Calculated properties

Calculations on monoclinic InNiCu2 (space group C2/m, No. 12) with r2SCAN yield a cell volume of 2149 Å³, a number of formula units Z of 38 and a volume per atom of 14.14 Å³.